r2SCAN predicts that Al2VO4(PO4) (P1) has a magnetic moment of 0.00 μB per formula unit. r2SCAN predicts that Li3YI6 (C2) has a total magnetic moment per formula unit of 0.00 μB. BEEF-vdW gives Ti5Mn4Ru (P4/mmm) a magnetic moment per formula unit of 0.91 μB. LDA (VWN) predicts that FeCoPtNi (Pmmm) has a net moment per formula unit of 5.42 μB. r2SCAN gives Ni4Rh3Ir4 (Immm) a total magnetic moment of 0.00 μB per formula unit. r2SCAN+U gives La2FeGaO6 (P21/c) a magnetic moment of 0.00 μB per formula unit. r2SCAN predicts that In2AlN2 (R-3m) has a net magnetic moment of 0.00 μB per formula unit. HSE06 gives Mn4FeNi3Ge4 (Imm2) (remark: another spin order may be lower) a net magnetic moment of 17.17 μB/formula unit. r2SCAN predicts that U4ZrC3 (R-3m) has a magnetic moment of 0.00 μB/formula unit. LDA gives CuCr2O3 (C2/m) (remark: another spin order may be lower) a magnetic moment of 0.94 μB/formula unit. r2SCAN gives Laves phase Ti2Ni3Si a net moment of 1.63 μB/formula unit. r2SCAN gives Hf5Pt2Cu3In3Sn2 (Cm) a total magnetic moment per formula unit of 0.00 μB. PBEsol gives ReMoSSe3 (P3m1) a net magnetic moment of 0.00 μB per formula unit. r2SCAN+rVV10 predicts that Ca3NBr3 (P21/m) has a total magnetization per formula unit of 0.00 μB. r2SCAN predicts that HoCuAl2 (R-3m) (remark: 4f moments left out) has a total spin moment of 0.00 μB/formula unit. PBE gives HfZrCr2N4 (Pmm2) (remark: another spin order may be lower) a magnetic moment per formula unit of 3.65 μB. r2SCAN predicts that LaCo2B2 (I4/mmm) has a total magnetization per formula unit of 0.00 μB. r2SCAN predicts that Fe14CoGaGe4 (I-4) has a net magnetic moment of 36.75 μB/formula unit. r2SCAN predicts that HfBe2B10 (Cmce) has a net magnetic moment of 0.00 μB per formula unit. HSE06+D3 predicts that Cu4Ge2HI4Cl (P-3m1) has a total magnetic moment of 0.00 μB per formula unit. PBE predicts that Fe2CuPdN (P4/mmm) (remark: another spin order may be lower) has a magnetic moment of 5.51 μB per formula unit. PBE gives La2IrIn (Fm-3m) a magnetic moment of 0.00 μB per formula unit. LDA (VWN) gives PbGeMo2Te6 (R3) (remark: another spin order may be lower) a net magnetic moment of 3.90 μB per formula unit. r2SCAN+SOC predicts that cubic SrVO3 (Pm-3m) has a magnetic moment of 1.00 μB/formula unit.